Cu(111)/HfSiO4(100) by r²SCAN+rVV10 with HSE06 band edges (remark: this method failed a lab check: a barrier's change between two metals on one substrate) -> φBn 2.69 eV, φBp 4.60 eV
Pt2Te3(0001)/BaGeO3(001) by r²SCAN+rVV10 with HSE06 band edges (remark: this method failed a lab check: a barrier's change between two metals on one substrate) -> φBn 2.92 eV, φBp 2.58 eV
V/ZnO(0001) by r²SCAN with HSE06 band edges (remark: this method failed its lab check) -> φBn -0.48 eV, φBp 2.98 eV
Zr2Ag/SiGe(110) by r²SCAN with HSE06 band edges (remark: this method failed its lab check) -> φBn 0.74 eV, φBp 0.30 eV
Fm-3m Pd(110) on Cmcm InPO4(112) by r²SCAN+rVV10 with HSE06 band edges (remark: this method failed a lab check: a barrier's change between two metals on one substrate) -> φBn 1.44 eV, φBp 3.09 eV
VNi3(001)/CdCN2(01-12) by r²SCAN+rVV10 with HSE06 band edges (remark: this method failed a lab check: a barrier's change between two metals on one substrate) -> φBn 1.24 eV, φBp 2.36 eV
Im-3m W(111) on P21/m PbTi3O7(001) by r²SCAN+rVV10 with HSE06 band edges (remark: this method failed a lab check: a barrier's change between two metals on one substrate) -> φBn 0.54 eV, φBp 2.75 eV
TiC/ZnTe(110) by r²SCAN with HSE06 band edges (remark: this method failed a lab check: a barrier's change between two contacts on one III–V crystal; this method failed a lab check: a barrier's change between two nitrides or other such compounds on Si or Ge) -> φBn 0.76 eV, φBp 1.20 eV
Nb(100)/TaON(11-1) by r²SCAN+rVV10 with HSE06 band edges (remark: this method failed a lab check: a barrier's change between two metals on one substrate) -> φBn 0.49 eV, φBp 2.59 eV
LaRh(010)/NaCl(100) by r²SCAN+rVV10 with HSE06 band edges (remark: this method failed a lab check: a barrier's change between two metals on one substrate) -> φBn 1.37 eV, φBp 5.31 eV
C49-TiSi2 on N-terminated diamond(001) by r²SCAN with HSE06 band edges (remark: this method failed its lab check) -> φBn 2.87 eV, φBp 2.43 eV
AlB2-type YSi2(10-11)/InGaN2(100) [wurtzite (11-20)], fit 2 by r²SCAN+rVV10 with HSE06 band edges (remark: this method failed a lab check: a barrier's change between two metals on one substrate) -> φBn -0.0632 eV, φBp 1.66 eV